{"formula": "MoTa3", "sg": "Immm", "case": "under 8 GPa pressure", "xc": "HSE", "minimum optical phonon frequency ω_min at the Γ point (imaginary modes negative) [1/cm]": 139.1}